With r²SCAN+U, we obtain for tetragonal MnTiO<sub>4</sub> (I4<sub>1</sub>md, #109) (remark: not an altermagnet) a spin polarisation of the current along its most favourable direction of 0.00 %, a max. AM spin splitting of 0.00 eV and an average altermagnetic (AM) splitting of opposite-spin bands of 0.000 eV.